First-principles data

With r2SCAN + SOC, we obtain for valence-band holes in titanium aluminum carbide 312 (space group P63/mmc) (remark: The undoped crystal's own electrons and holes change the coefficient by 10 μV/K or more up to 10²¹ per cm³ at 300 K, up to 10²¹ at 600 K and up to 10²¹ at 900 K, and the second set's often at heavier doping and lower temperature too. Those values hang on the overlap, and on giving electrons and holes the same relaxation time. r2SCAN can close a real gap. HSE06 gives these bands no gap) a Seebeck coefficient at 600 K (doping 1e+18 per cm³) of 18 μV/K, a Seebeck coefficient at 600 K (doping 1e+19 per cm³) of 18 μV/K, a Seebeck coefficient at 600 K (doping 1e+20 per cm³) of 18 μV/K and a Seebeck coefficient at 600 K (doping 1e+21 per cm³) of 20 μV/K.

Calculations on CaBaGe (space group P63/mmc) with r2SCAN yield a volume of 34 Å³/atom.

Calculations on Si at the In position complexed with a vacancy on the As sublattice (Si_In–V_As) in CuAu-I ordered GaInAs2 (space group P-4m2) (an ordered alloy) with HSE06 (remark: the host may rearrange around Si_In–v_As(0)) yield a metastable transition level above valence band (+1/0) of 0.30 eV and a metastable transition level below conduction band (+1/0) of 0.33 eV.

With r2SCAN+U, we obtain for Mo2SrO4 (space group I41/amd) a net magnetic moment of 0.0 μB/atom.